Calculated properties

r2SCAN+U+rVV10 run on Cl2 Fe1 In1 O2 [Pmm2] finished: basal spacing of the crystal = 8.00 angstrom, closest atomic contact between neighboring layers = 3.65 angstrom
r2SCAN+D3(BJ) run on tantalum(IV) selenide [Cmce], 2D slab, 3L finished: cleaving energy = 0.43 J m-2
r²SCAN run on Zr6RuSe2 [P-62m] finished: absorption cross section per unit volume of a small sphere in water from 400 to 700 nm = 14 μm²/μm³, absorption cross section per unit volume of a small sphere in water from 700 to 1350 nm = 3.7 μm²/μm³
r²SCAN run on Ge2 Ir2 Mg1 Zn3 [P3m1] finished: electron occupation of the 5d subshell per iridium atom = 8.4, iridium 5d band centre (filled states only, Fermi level at zero) = -3.20 eV, electron occupation of the 3d subshell per zinc atom = 10, zinc 3d band centre (filled states only, Fermi level at zero) = -7.44 eV, electron occupation of the 4s subshell per germanium atom = 1.6, germanium 4s band centre (filled states only, Fermi level at zero) = -9.55 eV
r2SCAN+rVV10 run on hexagonal NiAs(10-10) grown on HfO2(011) (Pbca) finished: shortest nearest-neighbour distance across the interface = 1.86 angstrom, interfacial dipole = 0.96 eV
r2SCAN+U run on CoFeF6 [P-1] finished: depth of the opposite-spin VBM below the overall VBM = 0.41 eV, onset of opposite-spin states above the bottom of the conduction band = 1.48 eV
r²SCAN run on SrLa8 [I4/mmm] finished: asymmetry parameter of the electric field gradient at Sr = 0.00
rev-vdW-DF2 run on TiSCl [C2/m] finished: density ρ = 3.191 g/cm3, ⟨d_NN⟩ = 2.418 angstrom, unit-cell parameter a = 11.95 angstrom, b lattice parameter = 3.370 angstrom, unit-cell edge length c = 6.031 angstrom, cell angle beta (conventional cell) = 98.38 degrees
r²SCAN run on Hf2Ga [I4/mcm] finished: density ρ = 12.06 g/cm3, formation energy ΔE_cp relative to the most competing phases = -10 meV per atom, cohesive energy E_c = 5.65 eV per atom, N(E_F) = 0.83 per eV per atom
OFR2 run on Au2 Cd1 Sn1 Te4 [I-42m] finished: E_form = -0.16 eV per atom
r2SCAN shifted to the HSE06 gap run on Ag1 N1 O5 Te1 [Pbcn] finished: direct optical absorption onset E_onset at 1 μm⁻¹ = 3.96 eV, calculated energy difference ΔE (absorption onset minus band gap) = 0.34 eV, direct optical absorption onset E_onset at 10 μm⁻¹ = 4.24 eV, direct optical absorption coefficient α at λ = 589 nm = 0.00 per μm, limiting efficiency of a 0.5-micrometre-thick solar cell based on the direct absorption spectrum = 0.1 %
r2SCAN+rVV10 shifted to the HSE06 gap run on S6 U1 Zr2 [P-31m] finished: zero-frequency electronic refractive index = 2.69, clamped-ion dielectric permittivity ε(∞) = 7.24, n(589 nm) = 3.38, long-wavelength birefringence = 0.613, double refraction for 589 nm light = 1.787, direct optical absorption onset E_onset at 1 μm⁻¹ = 1.96 eV
PBEsol run on S3 Sc2 Se1 Y2 [Pm] finished: mean density of states in a window of roughly ±0.4 eV centred on E_F = 0.417 states/eV per atom, G_VRH = 58.14 GPa, Hill-averaged Young's modulus = 145.6 GPa, maximum zone-centre phonon frequency ω_max of the modelled cell = 337.8 cm-1, mixing energy relative to YScSe2 and YScS2 in the R3m structure = 30.78 meV per atom, Poisson's ratio (Hill) = 0.252
r2SCAN+rVV10 run on Au(111) on a PtCoO2(11−20) substrate finished: work of separation = 1.76 J m-2, work of adhesion (capped at twice the metal surface energy) = 1.76 J m-2, contact angle (CA) = 64 degrees, interface spacing = 2.21 angstrom
r2SCAN+U+rVV10 run on TlCuScCl6 [C2] finished: electron occupation of the 3p subshell per chlorine atom = 5.5, Cl 3p-band center vs. VBM (occupied states) = -2.08 eV
r²SCAN run on Ca1 O4 Ru1 Sr1 [I4mm] finished: electron occupation of the 4d subshell per ruthenium atom = 5.9, ruthenium 4d band centre (filled states only, Fermi level at zero) = -4.12 eV, electron occupation of the 2p subshell per oxygen atom = 5.1, oxygen 2p band centre (filled states only, Fermi level at zero) = -3.97 eV
r2SCAN+rVV10 run on C14H8Mn2MoN12 [P-1] finished: C24 = 3.8 GPa, C25 = 1.0 GPa, C26 = 1.7 GPa, C34 = -4.9 GPa, C35 = -7.0 GPa, C36 = 3.9 GPa
r2SCAN+U shifted to the HSE06 gap run on Mg1 Mn3 O8 Ti1 [C2/m] finished: zero-frequency electronic refractive index = 2.16, clamped-ion dielectric permittivity ε(∞) = 4.68, n(589 nm) = 2.27, long-wavelength birefringence = 0.243, double refraction for 589 nm light = 0.286, direct optical absorption onset E_onset at 1 μm⁻¹ = 2.96 eV
r²SCAN run on Cu2 La3 Zn1 [P4/mmm] finished: real part of the dielectric function at 633 nm = -2.9, ε_2 at 633 nm = 18
r²SCAN run on B1 scandium monoselenide finished: incompressibility = 88 GPa
r2SCAN+rVV10 run on amorphous Hf59Zr41 oxynitride with 27% N (remark: a learned potential made the glass) finished: density ρ = 8.068 g/cm3, elastic modulus (E) = 154.367 GPa, average cation coordination number = 6.194, average bond length = 2.137 angstrom, formation energy per atom = -3.105 eV per atom
r²SCAN run on O6 S1 Te1 [R-3], using the TeSeO6 cell parameters finished: frequency of the lowest Γ-point optical mode (negative values denote imaginary frequencies) = 192.7 cm-1
r²SCAN run on c-boron nitride finished: unit-cell parameter a = 3.610 angstrom [observed: a = 3.62 Å (cubic)]
r²SCAN run on Ba3 Ga3 Ge2 [Cmcm] finished: resistivity × MFP, worst axis = 193 ×10⁻¹⁶ Ω m²